DFT results

| crystal | space group | method | remark | result |
|---|---|---|---|---|
| NbTaBi2O8 | P2 | WC | - | volume of the conventional unit cell 157.9 Å³; number of formula units Z 1 |
| HfIrGe | P-6m2 | optB88-vdW | - | volume of the conventional unit cell 50.69 Å³; number of atoms in the cell 3; volume per atom 16.90 Å³ |
| ScMg2As2 | P-3m1 | rVV10 | - | volume of the conventional unit cell (Z = 1) 107.0 Å³ |
| BaTe2Br | Cmcm | r²SCAN+rVV10 | - | volume of the conventional unit cell 541.8 Å³; number of atoms in the cell 16; volume per atom 33.86 Å³ |
| Zr3Si3N8 | P-6 | PET-MAD-S 1.6+D3(BJ) (machine-learned potential) | - | volume of the conventional unit cell (14 atoms) 186.8 Å³ |
| L12 CuAu3 | - | EAM (force field) | - | volume of the conventional unit cell (Z = 1) 61.21 Å³ |
| OsW2Ta3 | P-3m1 | DFT (r2SCAN) | - | volume of the conventional unit cell 98.76 Å³; number of formula units Z 1; volume per atom 16.46 Å³ |
| ScB2C2 | Pbam | DFT (r2SCAN) | - | volume of the conventional unit cell (Z = 4) 184.6 Å³ |
| Ca4SSe3 | Cmmm | DFT (PBEsol) | - | volume of the conventional unit cell 392.4 Å³; number of formula units Z 2 |
| Mg2SnTl2Te4 | C2/m | HISS+SOC | - | volume of the conventional unit cell (Z = 2) 604.9 Å³ |
| Al3ScN4 | Pm | DFT (r2SCAN) | - | volume of the conventional unit cell 90.56 Å³; number of atoms in the cell 8 |
| In4LaCa3 | I-4m2 | DFT (PBEsol) | - | volume of the conventional unit cell 448.7 Å³; number of atoms in the cell 16 |
| In3PAs2 | I4/mmm | DFT (r2SCAN) | - | volume of the conventional unit cell (Z = 2) 267.3 Å³ |
| NiTiO3 | R3c | DFT (PBE) | not the ground state | volume of the conventional unit cell (hexagonal axes, Z = 6) 306.7 Å³; volume per atom 10.22 Å³ |
| TiWTa | P3m1 | PET-OMat-S (machine-learned potential) | - | volume of the conventional unit cell (Z = 1) 52.24 Å³; volume per atom 17.41 Å³ |
| Zn3Cd3S5Te | P3m1 | PET-OMat-S (machine-learned potential) | - | volume of the conventional unit cell 293.9 Å³; number of formula units Z 1 |
| AlY4Mg3 | P4/mmm | DFT (PBEsol) | - | volume of the conventional unit cell 204.2 Å³; number of atoms in the cell 8 |
| YSi | Pnma | DFT (r2SCAN) | - | volume of the conventional unit cell (Z = 8) 395.2 Å³ |
| Y2Al2GeSi | Amm2 | DFT (r2SCAN) | - | volume of the conventional unit cell 239.2 Å³; number of atoms in the cell 12 |
| GaCsTe2 | C2/c | DFT (r2SCAN) | - | volume of the conventional unit cell 2573 Å³; number of formula units Z 16; volume per atom 40.21 Å³ |
| RbMn2AsS | I4mm | hybrid DFT (HSE06) | - | volume of the conventional unit cell (10 atoms) 254.0 Å³ |
| Ba3Hf2Se7 | I4/mmm | r²SCAN+rVV10 | - | volume of the conventional unit cell 710.6 Å³; number of atoms in the cell 24 |
| Cd6Te5Se | Cm | DFT (PBEsol) | - | volume of the conventional unit cell (Z = 2) 796.4 Å³ |
| Cd3MgSe2Te2 | Cmm2 | DFT (r2SCAN) | - | volume of the conventional unit cell 502.4 Å³; number of atoms in the cell 16 |
| CaGe2O5 | P-1 | DFT (r2SCAN) | - | volume of the conventional unit cell (Z = 2) 181.7 Å³ |
| InHf4MgN2 | P-6m2 | MS-B86bl | - | volume of the conventional unit cell (Z = 1) 135.5 Å³ |
| Pt2RhCo2 | P41212 | DFT (r2SCAN) | - | volume of the conventional unit cell (Z = 4) 269.2 Å³ |
| NiBa2F6 | P-3m1 | DFT (PBEsol) | - | volume of the conventional unit cell (Z = 1) 125.9 Å³ |
| FeO | Pnma | r²SCAN+U | - | volume of the conventional unit cell (8 atoms) 93.84 Å³; volume per atom 11.73 Å³ |
| Al3Cu10Ni | P3m1 | DFT (r2SCAN) | - | volume of the conventional unit cell (14 atoms) 169.7 Å³ |
| InGa2AuAs4 | Pmm2 | DFT (r2SCAN) | - | volume of the conventional unit cell 195.3 Å³; number of formula units Z 1 |
| Pd2FeRb2Se4 | Fmmm | r²SCAN+rVV10 | - | volume of the conventional unit cell 939.2 Å³; number of atoms in the cell 36 |